DFT results

Compound, Space group, Method, Remark, Magnetic moment per formula unit [μB]
tetragonal Tl3Sr5, No. 140, DFT-PBEsol, -, 0.00
orthorhombic ScMnLa2S5, No. 36, DFT-r2SCAN, -, 0.00
orthorhombic Fe5LuP3, No. 62, DFT-r2SCAN, -, 0.00
orthorhombic TiMnRb2S4, No. 70, r²SCAN+rVV10, -, 0.00
Hf2VS6, R-3, rVV10, another spin order may be lower, 1.00
monoclinic Zn2Eu2As3, No. 12, r²SCAN+rVV10, -, 13.94
trigonal Ga3ScN4, No. 156, DFT-r2SCAN, -, 0.00
Mg3SbP, R3c, r²SCAN+rVV10, -, 0.00
Ba3Mn2O8, R-3m, DFT-PBE, -, 0.00
K2NiF4-type K2CoF4, I4/mmm, MS-B86bl, other calculations of this phase find no net moment, 3.00
hexagonal ReZrBa2O6, No. 187, DFT-r2SCAN, -, 0.00
Rh2MoO6, P42/mnm, r²SCAN+rVV10, -, 0.00
orthorhombic NbMnLa2N5, No. 36, DFT-r2SCAN, -, 0.00
AcPdP, I41md, DFT-r2SCAN, -, 0.00
tetragonal Hg8Mg2SeS9, No. 81, r²SCAN+rVV10, -, 0.00
trigonal Ga23Ge2As23, No. 156, DFT-r2SCAN, -, 0.00
orthorhombic triiron boride, No. 62, TM, -, 5.87
L12 PtFe3, -, DFT-HSE06, -, 9.80
defect stannite cadmium indium telluride, -, HSEsol, -, 0.00
orthorhombic WCd24Hg7Te32, No. 16, r²SCAN+rVV10, the magnetic order is undecided, 0.00
weberite-type TaLa3O7, -, B3LYP, -, 0.00
BiCuSe2, R-3m, r²SCAN+rVV10, -, 0.00
tetragonal Ga2ZnFeSr, No. 123, DFT-r2SCAN, -, 0.00
monoclinic V2ZrHf2Se10, No. 12, r²SCAN+rVV10, another spin order may be lower, 2.36
Y4CoNi3, Pmm2, DFT-r2SCAN, -, 0.00
rhombohedral Cu17Y2, No. 166, DFT-r2SCAN, -, 0.00
Mg3Si2Te6, P-31c, DFT-r2SCAN, -, 0.00
triclinic FeCuBr2I2, No. 1, mTASK, -, 0.00
trigonal AlGaZnO4, No. 156, DFT-r2SCAN, -, 0.00
rhombohedral VCr3MgS8, No. 160, DFT-r2SCAN, -, 9.00
tetragonal Ga2MoSi, No. 82, DFT-r2SCAN, -, 0.00
tetragonal CdHgF4, No. 141, DFT-HSE06, -, 0.00